At the r2SCAN with HSE06's shift level, a-Zr₁₅.₉Y₆.₉Si₆.₆Hf₅.₂O₆₅.₅ (remark: a learned potential made the glass) shows a calculated band gap energy by the Tauc method of 5.32 eV and a refractive index n at λ = 633 nm of 2.023.